Calculated properties

With HSE, we obtain for P on O's site in amorphous HfO2 (mean over sites) (remark: this method failed its lab check; a learned potential made the glass) a (+/0) CTL above the VBM of 4.07 eV, a (+/0) CTL below the CBM of 1.54 eV, a (0/-) CTL above the VBM of 2.98 eV, a (0/-) CTL below the CBM of 2.64 eV, a (+/-) CTL above the VBM of 3.53 eV and a (+/-) CTL below the CBM of 2.09 eV. With HSE, we obtain for a F(Se) center in BaCu₂GeSe₄ [P3₁21] (crystallographic site 6c, frac. coords. [0.04, 0.53, 0.05]) a (+/-) CTL above the VBM of 0.97 eV and a (+/-) CTL below the CBM of 0.70 eV. With r2SCAN+rVV10 with HSE06 band edges, we obtain for Te vacancy in Ag2Ga2TeSe3 [C2] a (2+/0) CTL above the VBM of 0.40 eV, a (2+/0) CTL below the CBM of 0.97 eV, a (0/-) CTL above the VBM of 0.63 eV, a (0/-) CTL below the CBM of 0.73 eV, a (-/2-) CTL above the VBM of 1.20 eV and a (-/2-) CTL below the CBM of 0.17 eV. With HSE, we obtain for a Cd(Ag) center in Ag₃Cu₃P₂S₈ [P1] (Wyckoff position 1a (0.01, 0.47, 0.74)) a (+/-) CTL above the VBM of 2.02 eV and a (+/-) CTL below the CBM of 0.31 eV. Calculations on Mg on Hf's site next to Sc on Hf's site in HfZrO4 [Pc] (an ordered alloy) with r²SCAN (remark: the host may rearrange around Mg_Hf–Sc_Hf(0)) yield a (0/-) CTL above the VBM of 0.20 eV. Calculations on the Al(Si)–Naᵢ center in alpha-quartz silica [P3₂21] with r²SCAN (remark: the host may rearrange around Al_Si–Na_i(-2); some electrons of Al_Si–Na_i(-2) may be the host's own) yield a (0/2-) CTL above the VBM of 6.63 eV. Calculations on a Li(Ca) center in tetragonal garnet calcium metagermanate (crystallographic site 8c, frac. coords. [0, 0, 0]) with DD-RSH-CAM yield a (3+/2+) CTL above the VBM of 1.86 eV, a (3+/2+) CTL below the CBM of 4.54 eV, a (0/-) CTL above the VBM of 2.38 eV and a (0/-) CTL below the CBM of 4.02 eV. Calculations on the Nb(Sn)–V(Sn) center in cassiterite (tin dioxide) with r²SCAN (remark: Nb_Sn–v_Sn can rearrange into a lower defect) yield a (2-/3-) CTL above the VBM of 1.35 eV.